Calculated properties

AsSeI (P21/c), electrons by r2SCAN + spin-orbit coupling -> 900 K Seebeck coefficient when doped to 1e+18 carriers per cubic centimeter -691 uV/K, 900 K Seebeck coefficient when doped to 1e+19 carriers per cubic centimeter -494 uV/K, 900 K Seebeck coefficient when doped to 1e+20 carriers per cubic centimeter -299 uV/K, 900 K Seebeck coefficient when doped to 1e+21 carriers per cubic centimeter -126 uV/K
Cu(C₄H₄N₂)(SCN) (P2₁, no. 4), p-type carriers by HSE06 + spin-orbit coupling -> 900 K Seebeck coefficient when doped to 1e+18 carriers per cubic centimeter 725 uV/K, 900 K Seebeck coefficient when doped to 1e+19 carriers per cubic centimeter 527 uV/K, 900 K Seebeck coefficient when doped to 1e+20 carriers per cubic centimeter 331 uV/K, 900 K Seebeck coefficient when doped to 1e+21 carriers per cubic centimeter 150 uV/K